| formula | symmetry | functional | result |
|---|---|---|---|
| VPt5Ge | P4/mmm, no. 123 | r²SCAN | convex hull distance ΔE_hull 0.0 meV atom⁻¹; atomization energy per atom 5.80 eV per atom; Fermi-level density of states 0.28 per eV per atom; Sommerfeld parameter γ from the bare DOS at E_F 4.55 mJ/(mol K²); D_calc 16.75 g/cm³; SOC-corrected formation energy -0.488 eV per atom |
| UCo4B | P6/mmm, no. 191 | r²SCAN | convex hull distance ΔE_hull 12 meV atom⁻¹; atomization energy per atom 5.29 eV per atom; Fermi-level density of states 1.02 per eV per atom; Sommerfeld parameter γ from the bare DOS at E_F 14.40 mJ/(mol K²); D_calc 11.22 g/cm³; SOC-corrected formation energy -0.223 eV per atom |
| WSb2O6 | P2_1, no. 4 | r²SCAN | phonon entropy S_ph(50 K) 19.8 J/(mol K); phonon entropy S_ph(100 K) 59.4 J/(mol K); phonon entropy S_ph(200 K) 136.8 J/(mol K); phonon entropy S_ph(298 K) 199.8 J/(mol K); phonon entropy S_ph(600 K) 333.9 J/(mol K); phonon entropy S_ph(1000 K) 443.7 J/(mol K) |
| SrMn2(P2O7)2 | P-1 | r²SCAN+U | phonon entropy S_ph(50 K) 23 J/(mol K); phonon entropy S_ph(100 K) 86 J/(mol K); phonon entropy S_ph(200 K) 223 J/(mol K); phonon entropy S_ph(298 K) 342 J/(mol K); phonon entropy S_ph(600 K) 620 J/(mol K); phonon entropy S_ph(1000 K) 861 J/(mol K) |